HgMgO₂ [R-3m, No. 166] by DFT-PBEsol → unit cell volume (hexagonal axes) 159.7 Å³, number of formula units Z 3
SnCo₇ [Fm-3m, No. 225] by PET-OMat-S (machine-learned potential) → volume of the conventional unit cell 382.8 Å³, number of atoms in the cell 32, volume per atom 11.96 Å³